First-principles data

We ran r²SCAN on RbTcP2O8 in C2/m, No. 12 and found that its calculated band gap of the insulating spin channel is 2.05 eV.

We ran r²SCAN on Ba7Al(BO3)6 in R-3 and found that its calculated band gap of the insulating spin channel is 5.32 eV.